Calculated properties

compound & space group & functional & result \\
\hline
Na3BiO4 & P2/c, monoclinic & r2SCAN & √⟨u²⟩ per Cartesian component for Na at 0 K 0.065 Å; √⟨u²⟩ per Cartesian component for Bi at 0 K 0.028 Å; √⟨u²⟩ per Cartesian component for O at 0 K 0.057 Å \\
YVSe4 & P-1, triclinic & r²SCAN+rVV10 & √⟨u²⟩ per Cartesian component for Y at 0 K 0.044 Å; √⟨u²⟩ per Cartesian component for V at 0 K 0.044 Å; √⟨u²⟩ per Cartesian component for Se at 0 K 0.049 Å \\
Heusler Ru2ZrSn & - & r2SCAN & √⟨u²⟩ per Cartesian component for Ru at 0 K 0.032 Å; √⟨u²⟩ per Cartesian component for Zr at 0 K 0.032 Å; √⟨u²⟩ per Cartesian component for Sn at 0 K 0.031 Å \\
CaSn2O5 & Cmcm, orthorhombic & r2SCAN & √⟨u²⟩ per Cartesian component for Ca at 0 K 0.044 Å; √⟨u²⟩ per Cartesian component for Sn at 0 K 0.031 Å; √⟨u²⟩ per Cartesian component for O at 0 K 0.058 Å \\
MnCr2O8 & P-3 & r²SCAN+U+rVV10 & √⟨u²⟩ per Cartesian component for Mn at 0 K 0.039 Å; √⟨u²⟩ per Cartesian component for Cr at 0 K 0.039 Å; √⟨u²⟩ per Cartesian component for O at 0 K 0.063 Å \\
CaPd2As2 & I4/mmm, tetragonal & r2SCAN & √⟨u²⟩ per Cartesian component for Ca at 0 K 0.056 Å; √⟨u²⟩ per Cartesian component for Pd at 0 K 0.047 Å; √⟨u²⟩ per Cartesian component for As at 0 K 0.043 Å \\
Zn2FeAl3O8 & R-3m & r²SCAN+U & √⟨u²⟩ per Cartesian component for Zn at 0 K 0.039 Å; √⟨u²⟩ per Cartesian component for Fe at 0 K 0.037 Å; √⟨u²⟩ per Cartesian component for Al at 0 K 0.042 Å; √⟨u²⟩ per Cartesian component for O at 0 K 0.049 Å \\
Y2FeSbO7 & Imma & r²SCAN+U & √⟨u²⟩ per Cartesian component for Y at 0 K 0.038 Å; √⟨u²⟩ per Cartesian component for Fe at 0 K 0.038 Å; √⟨u²⟩ per Cartesian component for Sb at 0 K 0.027 Å; √⟨u²⟩ per Cartesian component for O at 0 K 0.054 Å \\
CuCr2O4 & I4_1/amd, tetragonal & r²SCAN+U & √⟨u²⟩ per Cartesian component for Cu at 0 K 0.048 Å; √⟨u²⟩ per Cartesian component for Cr at 0 K 0.036 Å; √⟨u²⟩ per Cartesian component for O at 0 K 0.050 Å \\
ZnFe(CO3)2 & P-1, triclinic & r²SCAN+U & √⟨u²⟩ per Cartesian component for Zn at 0 K 0.043 Å; √⟨u²⟩ per Cartesian component for Fe at 0 K 0.042 Å; √⟨u²⟩ per Cartesian component for C at 0 K 0.049 Å; √⟨u²⟩ per Cartesian component for O at 0 K 0.057 Å \\
Mg3MnO2(BO3)2 & C2/m, monoclinic & r²SCAN+U & √⟨u²⟩ per Cartesian component for Mg at 0 K 0.049 Å; √⟨u²⟩ per Cartesian component for Mn at 0 K 0.034 Å; √⟨u²⟩ per Cartesian component for B at 0 K 0.050 Å; √⟨u²⟩ per Cartesian component for O at 0 K 0.052 Å \\
CaSnV2O8 & C2/m, monoclinic & r2SCAN & √⟨u²⟩ per Cartesian component for Ca at 0 K 0.054 Å; √⟨u²⟩ per Cartesian component for Sn at 0 K 0.033 Å; √⟨u²⟩ per Cartesian component for V at 0 K 0.039 Å; √⟨u²⟩ per Cartesian component for O at 0 K 0.061 Å \\
CuNi2(PO4)2 & P2_1/c, monoclinic & r²SCAN+U & √⟨u²⟩ per Cartesian component for Cu at 0 K 0.042 Å; √⟨u²⟩ per Cartesian component for Ni at 0 K 0.041 Å; √⟨u²⟩ per Cartesian component for P at 0 K 0.038 Å; √⟨u²⟩ per Cartesian component for O at 0 K 0.054 Å \\
MoCoB & Pnma, orthorhombic & r2SCAN & √⟨u²⟩ per Cartesian component for Mo at 0 K 0.030 Å; √⟨u²⟩ per Cartesian component for Co at 0 K 0.035 Å; √⟨u²⟩ per Cartesian component for B at 0 K 0.056 Å \\
DyCuOSe & P4/nmm, tetragonal & r2SCAN & √⟨u²⟩ per Cartesian component for Dy at 0 K 0.031 Å; √⟨u²⟩ per Cartesian component for Cu at 0 K 0.058 Å; √⟨u²⟩ per Cartesian component for O at 0 K 0.052 Å; √⟨u²⟩ per Cartesian component for Se at 0 K 0.043 Å \\
BaFe4O7 & P6_3/m, hexagonal & r²SCAN+U & √⟨u²⟩ per Cartesian component for Ba at 0 K 0.039 Å; √⟨u²⟩ per Cartesian component for Fe at 0 K 0.039 Å; √⟨u²⟩ per Cartesian component for O at 0 K 0.058 Å \\
Li2CdI4 & I-4, tetragonal & r²SCAN+rVV10 & √⟨u²⟩ per Cartesian component for Li at 0 K 0.102 Å; √⟨u²⟩ per Cartesian component for Cd at 0 K 0.052 Å; √⟨u²⟩ per Cartesian component for I at 0 K 0.053 Å \\
KLaPdO3 & C2/m & r2SCAN & √⟨u²⟩ per Cartesian component for K at 0 K 0.058 Å; √⟨u²⟩ per Cartesian component for La at 0 K 0.034 Å; √⟨u²⟩ per Cartesian component for Pd at 0 K 0.034 Å; √⟨u²⟩ per Cartesian component for O at 0 K 0.061 Å \\
LiAlGe & F-43m & r2SCAN & √⟨u²⟩ per Cartesian component for Li at 0 K 0.088 Å; √⟨u²⟩ per Cartesian component for Al at 0 K 0.052 Å; √⟨u²⟩ per Cartesian component for Ge at 0 K 0.041 Å \\
CsCuNpS3 & Cmcm & r²SCAN+rVV10 & √⟨u²⟩ per Cartesian component for Cs at 0 K 0.047 Å; √⟨u²⟩ per Cartesian component for Cu at 0 K 0.050 Å; √⟨u²⟩ per Cartesian component for Np at 0 K 0.030 Å; √⟨u²⟩ per Cartesian component for S at 0 K 0.051 Å \\
Ba4CaSe5 & R-3m & r²SCAN+rVV10 & √⟨u²⟩ per Cartesian component for Ba at 0 K 0.039 Å; √⟨u²⟩ per Cartesian component for Ca at 0 K 0.056 Å; √⟨u²⟩ per Cartesian component for Se at 0 K 0.046 Å \\
AgInTe2 & I-42d & r²SCAN+rVV10 & √⟨u²⟩ per Cartesian component for Ag at 0 K 0.055 Å; √⟨u²⟩ per Cartesian component for In at 0 K 0.045 Å; √⟨u²⟩ per Cartesian component for Te at 0 K 0.043 Å \\
Cs2Al2Sb2O7 & P-3m1, trigonal & r2SCAN & √⟨u²⟩ per Cartesian component for Cs at 0 K 0.044 Å; √⟨u²⟩ per Cartesian component for Al at 0 K 0.046 Å; √⟨u²⟩ per Cartesian component for Sb at 0 K 0.038 Å; √⟨u²⟩ per Cartesian component for O at 0 K 0.064 Å \\
Ga4SnO8 & C2/m & r2SCAN & √⟨u²⟩ per Cartesian component for Ga at 0 K 0.036 Å; √⟨u²⟩ per Cartesian component for Sn at 0 K 0.030 Å; √⟨u²⟩ per Cartesian component for O at 0 K 0.053 Å \\